TiNiCu (space group I4mm) / r²SCAN / lattice constant a: 3.104 Å / unit cell dimension c: 7.864 Å / density: 7.457 g/cc / average nearest-neighbor distance ⟨d_NN⟩: 2.531 Å
ZnMn₂Se₄ (space group #227) / PBEsol / majority-spin plasma energy: 2.5 eV / density of states at the Fermi energy in the majority spin channel: 0.33 per eV per atom / e–ph coupling parameter λ_maj of majority-spin electrons: 0.86 / transport EPC parameter in the majority spin channel: 0.87 / plasma frequency of the minority-spin carriers: 1.4 eV / N(E_F) for minority spin: 0.21 per eV per atom